In₂AlGaP₃As [No. 38] by DFT-PBEsol => hole mass (harmonic mean over directions) 0.168 m_e, highest zone-centre vibration of the computed cell 406.4 cm⁻¹, energy of mixing from In2Ga2P3As and In2Al2P3As in the Amm2 structure 4.872 meV/atom
chromium(III) oxychloride [No. 59], sheet, 3-layer stack by DFT-PBE => hole mass (harmonic mean over directions) 0.728 m_e, largest spin moment on one atom 3.057 μB
c-boron arsenide, +1.6% biaxial strain in (111), no Poisson relaxation by GFN1-xTB (tight binding) => hole mass (harmonic mean over directions) 0.203 m_e, energy relative to the unstrained cell 8.270 meV/atom, mean in-plane stress, positive in tension 6.089 GPa
zinc-blende BP [F-43m], +1.6% uniaxial strain along [001] by DFT-PBEsol => hole mass (harmonic mean over directions) 0.275 m_e, shear modulus (Hill average) 160.8 GPa, Young's modulus (Hill average) 363.1 GPa, energy relative to the unstrained cell 2.881 meV/atom, uniaxial stress, positive in tension 5.064 GPa; vs measured: unstrained BP (F-43m): shear modulus = 136 GPa, Young's modulus = 324 GPa
La₂Br₃Cl₃ [No. 147], (2+2) SL by DFT-r2SCAN (remark: doubtful) => hole mass (harmonic mean over directions) 2.244 m_e
argutite (germania), P = 12 GPa by r2SCAN+D3(BJ) => hole mass (harmonic mean over directions) 1.242 m_e
MgCdZnS₃ [No. 156] by GLLB-SC => hole mass (harmonic mean over directions) 0.591 m_e
BST50 [No. 225], uniaxial [111] strain of -4.5% by BLYP => hole mass (harmonic mean over directions) 1.190 m_e
Al₃InP₂Sb₂ [No. 8] by DFT-PBE => hole mass (harmonic mean over directions) 0.188 m_e, shear modulus (Hill average) 32.99 GPa, Young's modulus (Hill average) 83.26 GPa, highest zone-centre vibration of the computed cell 411.0 cm⁻¹, energy of mixing from In2PSb and Al2PSb in the Cm structure 11.75 meV/atom, Poisson's ratio (Hill average) 0.262
magnesium germanium nitride [No. 166] by DFT-PBE => hole mass (harmonic mean over directions) 0.694 m_e
SnSiO₄ [No. 109] by DFT-r2SCAN => hole mass (harmonic mean over directions) 1.405 m_e
antifluorite lithium telluride [No. 225], +2.4% [111] uniaxial strain, lateral dimensions fixed by DFT-PBEsol => hole mass (harmonic mean over directions) 0.458 m_e, energy relative to the unstrained cell 2.182 meV/atom, uniaxial stress, positive in tension 1.272 GPa
lithium cyanamide [No. 139] by DFT-PBEsol => hole mass (harmonic mean over directions) 1.108 m_e, shear modulus (Hill average) 15.34 GPa, Young's modulus (Hill average) 41.86 GPa, elastic constant C11 63.26 GPa, elastic constant C12 31.56 GPa
rutile tin dioxide, P = 6 GPa by GLLB-SC => hole mass (harmonic mean over directions) 1.833 m_e
O3-NaCoO2 [R-3m], +0.5% biaxial strain in the (0001) plane by DFT (LDA) (remark: doubtful) => hole mass (harmonic mean over directions) 4.755 m_e
SnSi₅C₆ [No. 156], -3% [11̄00] uniaxial strain, lateral dimensions fixed by GFN1-xTB (tight binding) => hole mass (harmonic mean over directions) 1.139 m_e, energy relative to the unstrained cell 13.47 meV/atom, uniaxial stress, positive in tension -12.67 GPa
strontium fluoride [No. 225], using the HgF₂ cell parameters by DFT-PBEsol (remark: doubtful) => hole mass (harmonic mean over directions) 1.895 m_e
InGaAlN3 [P3m1], +0.75% biaxial strain in the (0001) plane by DFT-r2SCAN => hole mass (harmonic mean over directions) 0.589 m_e
gallium(III) sulfide [No. 167] by DFT-r2SCAN => hole mass (harmonic mean over directions) 0.575 m_e
lithium fluoride by rSCAN (remark: doubtful) => hole mass (harmonic mean over directions) 2.363 m_e
rock-salt SrS [Fm-3m], -1% uniaxial strain along [001] by optB86b-vdW => hole mass (harmonic mean over directions) 0.517 m_e, energy relative to the unstrained cell 1.131 meV/atom, uniaxial stress, positive in tension -1.278 GPa
MgZnSe2 [P3m1] by mBJ => hole mass (harmonic mean over directions) 0.544 m_e
B3 beryllium telluride by RPBE+D3 => hole mass (harmonic mean over directions) 0.272 m_e
SnGeO₄ [No. 65] by MS2 => hole mass (harmonic mean over directions) 1.368 m_e